NaHg$_{2}$GaSe$_{3}$S (Cm) by GGA-PBEsol → harmonic average of the effective mass of holes over crystal directions 0.175 m_e
Ag3VF8 (C222) by r²SCAN (remark: has imaginary modes; may be too low, without LO-TO splitting) → phonon cut-off frequency ν$_{max}$ 656 cm^-1